Simulation summary

Formula  Symmetry  Functional  Result
TcZr3  #71  r²SCAN  dNN(Zr–Tc) 2.72 angstrom
Br6CdGeLi2  #146  r2SCAN+rVV10  dNN(Li–Br) 2.67 angstrom; dNN(Cd–Br) 2.72 angstrom; dNN(Ge–Br) 2.76 angstrom
In2La3  #71  r²SCAN  nearest-neighbour In–In distance 2.96 angstrom; nearest-neighbour La–La distance 3.13 angstrom; dNN(La–In) 3.35 angstrom
BRhTa  #63  r²SCAN  nearest-neighbour B–B distance 1.79 angstrom; dNN(Rh–B) 2.28 angstrom; dNN(Ta–B) 2.43 angstrom
GeTeU  #139  r²SCAN  nearest-neighbour Ge–Ge distance 2.91 angstrom; dNN(U–Ge) 3.02 angstrom; dNN(U–Te) 3.14 angstrom
Li2NiO8Sn3  #166  r2SCAN+U  dNN(Li–O) 2.03 angstrom; dNN(Sn–O) 2.07 angstrom; dNN(Ni–O) 2.10 angstrom
AsRh2Te3Y6  #12  r2SCAN+rVV10  dNN(Y–Rh) 2.79 angstrom; dNN(Y–As) 2.88 angstrom; dNN(Y–Te) 3.12 angstrom
Sr2Ca5Mg  I4/mmm  r²SCAN  nearest-neighbour Ca–Ca distance 3.65 angstrom; dNN(Ca–Mg) 3.65 angstrom; nearest-neighbour Sr–Sr distance 4.05 angstrom
AlTi2Zr  #123  r²SCAN  nearest-neighbour Ti–Ti distance 2.95 angstrom; dNN(Zr–Al) 2.95 angstrom
Ba2AgGe3  Fddd  r²SCAN  nearest-neighbour Ge–Ge distance 2.50 angstrom; dNN(Ag–Ge) 2.62 angstrom; dNN(Ba–Ge) 3.42 angstrom
K4O12Pu3Zn  #229  r2SCAN+U  dNN(Pu–O) 1.96 angstrom; dNN(Zn–O) 2.22 angstrom; dNN(K–O) 2.96 angstrom
B2Mn2Y  #15  r²SCAN  nearest-neighbour B–B distance 1.74 angstrom; dNN(Mn–B) 2.10 angstrom; dNN(Y–B) 2.75 angstrom
La3Ni2Ga3  P-62m  r²SCAN  dNN(Ni–Ga) 2.77 angstrom; dNN(La–Ni) 2.97 angstrom
CeGaPt  #62  r²SCAN  dNN(Pt–Ga) 2.64 angstrom; dNN(Ce–Pt) 2.96 angstrom
Co2PdTe3  #11  r2SCAN+rVV10  nearest-neighbour Co–Co distance 2.50 angstrom; dNN(Co–Te) 2.51 angstrom; dNN(Co–Pd) 2.71 angstrom
C8H15ClFNO4  #2  r2SCAN+rVV10  dNN(H–N) 1.03 angstrom; dNN(C–H) 1.08 angstrom; dNN(C–O) 1.21 angstrom; dNN(C–F) 1.39 angstrom; dNN(H–Cl) 2.18 angstrom
Li3GdSb2  P-3m1  r²SCAN  dNN(Li–Sb) 2.73 angstrom; nearest-neighbour Li–Li distance 2.83 angstrom; dNN(Gd–Sb) 3.19 angstrom
Cl6Cu2Y  #2  r2SCAN+U+rVV10  dNN(Cu–Cl) 2.22 angstrom; dNN(Y–Cl) 2.57 angstrom
Ag5Cl2S4V  #38  r²SCAN  dNN(V–S) 2.17 angstrom; dNN(Ag–S) 2.51 angstrom; dNN(Ag–Cl) 2.61 angstrom
Zr2Fe2Co2GaAl  P-4m2  r²SCAN  dNN(Co–Al) 2.63 angstrom; dNN(Zr–Co) 2.63 angstrom; dNN(Zr–Fe) 2.64 angstrom; dNN(Fe–Ga) 2.66 angstrom
Zr3CuZn3  Imm2  r²SCAN  dNN(Cu–Zn) 2.41 angstrom; nearest-neighbour Zn–Zn distance 2.50 angstrom; dNN(Zr–Cu) 2.85 angstrom; dNN(Zr–Zn) 2.85 angstrom
PtAg4Au7  P-1  r²SCAN  dNN(Pt–Au) 2.86 angstrom; nearest-neighbour Au–Au distance 2.87 angstrom; dNN(Ag–Au) 2.88 angstrom
CuGe3La  #10  r²SCAN  dNN(Cu–Ge) 2.40 angstrom; nearest-neighbour Ge–Ge distance 2.45 angstrom; dNN(La–Ge) 3.09 angstrom
HfZrInC  R3m  r²SCAN  dNN(Hf–C) 2.25 angstrom; dNN(Zr–C) 2.32 angstrom; dNN(Hf–In) 3.16 angstrom
C15 Laves phase CeIr2  -  r²SCAN  nearest-neighbour Ir–Ir distance 2.68 angstrom; dNN(Ce–Ir) 3.14 angstrom
MnNi5P  P4/mmm  r²SCAN  dNN(Ni–P) 2.21 angstrom; dNN(Mn–Ni) 2.52 angstrom
CaBiCr2O6  Pmn21  r2SCAN+U  dNN(Cr–O) 1.95 angstrom; dNN(Bi–O) 2.29 angstrom; dNN(Ca–O) 2.31 angstrom
K2Np2PaSe6  #12  r2SCAN+rVV10  dNN(Pa–Se) 2.87 angstrom; dNN(Np–Se) 2.94 angstrom; dNN(K–Se) 3.31 angstrom
BiCuS4Zr  #74  r²SCAN  dNN(Cu–S) 2.31 angstrom; dNN(Zr–S) 2.56 angstrom; dNN(Bi–S) 2.77 angstrom
Mo2NbSi6  #21  r²SCAN  nearest-neighbour Si–Si distance 2.53 angstrom; dNN(Mo–Si) 2.55 angstrom; dNN(Nb–Si) 2.59 angstrom
Ba5CaSr6  #71  r²SCAN  dNN(Ba–Ca) 4.10 angstrom; dNN(Sr–Ca) 4.12 angstrom; dNN(Ba–Sr) 4.25 angstrom; nearest-neighbour Ba–Ba distance 4.32 angstrom
rubidium hexafluorotantalate(V)  #148  r²SCAN  dNN(Ta–F) 1.91 angstrom; dNN(Rb–F) 2.95 angstrom